{"compound": "PbBiHfO4Cl", "space_group": "P21/c", "method": "r2SCAN+rVV10", "unit cell volume [Å³]": 521.6, "number of atoms in the cell": 32, "volume per atom [Å³]": 16.30}
{"compound": "Mg4IrRhSn2", "space_group": "P-6m2", "method": "MS-PBEl", "unit cell volume (8 atoms) [Å³]": 154.4}
{"compound": "Li3Fe13Co32Sn14P2", "space_group": "P-4m2", "method": "r2SCAN", "unit cell volume [Å³]": 821.8, "number of formula units Z": 1}
{"compound": "nickel monoboride (NiB)", "space_group": "Pnma", "method": "TM", "unit cell volume (8 atoms) [Å³]": 62.94}
{"compound": "GeSi2", "space_group": "P-3m1", "method": "SevenNet-0 (machine-learned potential)", "unit cell volume (Z = 2) [Å³]": 128.1}
{"compound": "Cs2PbTe2", "space_group": "Ibam", "method": "HSE06", "unit cell volume (20 atoms) [Å³]": 1038}
{"compound": "Mg2PtLi", "space_group": "P63/mmc", "method": "PBEsol", "unit cell volume (Z = 2) [Å³]": 139.8}
{"compound": "Sc2Se", "space_group": "I4/mmm", "method": "PBEsol", "unit cell volume [Å³]": 225.0, "number of formula units Z": 4}